{"formula": "NiPd₄", "sg": "I4/mmm, #139", "xc": "r2SCAN meta-GGA", "volume of the conventional unit cell (Z = 2) [Å³]": 141.6}
{"formula": "ScFeO₃", "sg": "P4mm, #99", "xc": "DFT (PBEsol)", "remark": "not the ground state", "volume of the conventional unit cell (5 atoms) [Å³]": 59.84, "volume per atom [Å³]": 11.97}
{"formula": "Zn₂Hg₃Te₅", "sg": "I4̄m2, #119", "xc": "DFT-LDA", "volume of the conventional unit cell [Å³]": 617.5, "number of formula units Z": 2}
{"formula": "titanium dibromide", "sg": "Fm3̄m, #225", "xc": "MACE-MPA-0 (machine-learned potential)", "volume of the conventional unit cell [Å³]": 296.4, "number of atoms in the cell": 12}
{"formula": "NiW₂", "sg": "Fm3̄m, #225", "xc": "DFT (PBEsol)", "volume of the conventional unit cell [Å³]": 186.4, "number of formula units Z": 4}
{"formula": "geikielite (magnesium titanate)", "sg": "R3̄, #148", "xc": "optB86b-vdW", "volume of the conventional unit cell (hexagonal axes) [Å³]": 309.6, "number of atoms in the cell": 30}
{"formula": "TmCuGe", "sg": "P6₃mc, #186", "xc": "DFT (PBEsol)", "volume of the conventional unit cell (Z = 2) [Å³]": 109.7}
{"formula": "alpha-SnO", "sg": "P4/nmm", "xc": "PBE+D3(BJ)", "volume of the conventional unit cell [Å³]": 69.90, "number of formula units Z": 2}